Simulation summary

Al4P3N in P-43m by LAK => conventional cell volume (Z = 1) 141.0 Å³, volume per atom 17.63 Å³
Nb4O9(O2) in P1 by r2SCAN meta-GGA => conventional cell volume (15 atoms) 171.4 Å³
Cu2SnSSe2 in Cmc21 by optB88-vdW => conventional cell volume 565.8 Å³, number of atoms in the cell 24
Ti5Ga4 in P63/mcm by r2SCAN meta-GGA => conventional cell volume 288.0 Å³, number of atoms in the cell 18
ordered Hf0.8Ti0.2N in I4/mmm by r2SCAN meta-GGA => conventional cell volume 223.5 Å³, number of atoms in the cell 20, volume per atom 11.18 Å³
Hg2Cd2S3Se in P3m1 by SevenNet-l3i5 (machine-learned potential) => conventional cell volume 221.0 Å³, number of formula units Z 1
Al3InO4 in Amm2 by r2SCAN meta-GGA => conventional cell volume 223.9 Å³, number of formula units Z 2
ZrNbSe2Te2 in P2/m by DFT-LDA => conventional cell volume (Z = 1) 141.4 Å³
RbO3Br in R3m by r2SCAN+D3(BJ)-ATM => conventional cell volume (hexagonal axes) 264.0 Å³, number of atoms in the cell 15
MgYInCu in F-43m by DFT (PBEsol) => conventional cell volume (Z = 4) 327.7 Å³, volume per atom 20.48 Å³
CdHgIn2Al2O8 in Pm by AM05 => conventional cell volume 176.2 Å³, number of formula units Z 1
Y2Ni2Ga7Ge in I4mm by r2SCAN meta-GGA => conventional cell volume 414.7 Å³, number of atoms in the cell 24
TaNbRuCu in P2/m by r2SCAN meta-GGA => conventional cell volume (Z = 1) 61.28 Å³
NaCN2H in Pbcm by r2SCAN meta-GGA => conventional cell volume 231.2 Å³, number of atoms in the cell 20, volume per atom 11.56 Å³
AuGaPAs in Pm by PET-MAD-S 1.6 (machine-learned potential) => conventional cell volume 262.2 Å³, number of formula units Z 3, volume per atom 21.85 Å³
Nb2ZnN in Cmcm by r2SCAN meta-GGA => conventional cell volume 217.3 Å³, number of formula units Z 4
Hf2ZrIn in P4/mmm by optB88-vdW => conventional cell volume 90.20 Å³, number of atoms in the cell 4, volume per atom 22.55 Å³
Ag2CdGeSe4 in I-4 by MS-PBEl => conventional cell volume (Z = 2) 430.7 Å³
Li2F in P-3m1 by SevenNet-0 (machine-learned potential) => conventional cell volume (3 atoms) 38.75 Å³
MgHfTiO5 in Amm2 by r2SCAN meta-GGA => conventional cell volume 392.0 Å³, number of atoms in the cell 32, volume per atom 12.25 Å³
3R-CuInO2 by HSE06 hybrid DFT => conventional cell volume (hexagonal axes, Z = 3) 164.6 Å³
HfVB2 in P4/mmm by SevenNet-0 (machine-learned potential) => conventional cell volume (4 atoms) 49.18 Å³, volume per atom 12.30 Å³
Ni5In3Ge2 in Cmcm by r2SCAN meta-GGA => conventional cell volume 587.6 Å³, number of formula units Z 4
MoWMnAl in F-43m by SevenNet-0 (machine-learned potential) => conventional cell volume (16 atoms) 233.8 Å³
Ba2SrLa4O9 in R3 by DFT (PBEsol) => conventional cell volume (hexagonal axes, 48 atoms) 902.7 Å³
ThTc2O6 in R32 by r2SCAN meta-GGA => conventional cell volume (hexagonal axes) 347.2 Å³, number of formula units Z 3
ordered SrHf0.5Ti0.5O3 in P4/mbm by DFT (PBE) => conventional cell volume (20 atoms) 262.4 Å³
InVSbO6 in C2/c by r2SCAN+U => conventional cell volume 415.4 Å³, number of formula units Z 4, volume per atom 11.54 Å³
NbSe2 in Pa-3 by r2SCAN+D3(BJ) => conventional cell volume (Z = 4) 257.5 Å³, volume per atom 21.46 Å³
Zr2PS2 in R-3m by r2SCAN meta-GGA => conventional cell volume (hexagonal axes) 325.8 Å³, number of formula units Z 3, volume per atom 21.72 Å³
SrPa2O6 in Pnma by r2SCAN meta-GGA => conventional cell volume 585.4 Å³, number of atoms in the cell 36, volume per atom 16.26 Å³
SrCaCuGa in Amm2 by PET-OMat-S (machine-learned potential) => conventional cell volume 223.7 Å³, number of formula units Z 2, volume per atom 27.96 Å³